| Crystal | Symmetry | System | Method | Activation barrier for hopping [eV] |
|---|---|---|---|---|
| TiCo2Al3 | P4/mmm | Ti migration by the vacancy mechanism, path: the easiest | r2SCAN on a learned potential's paths | 1.52 |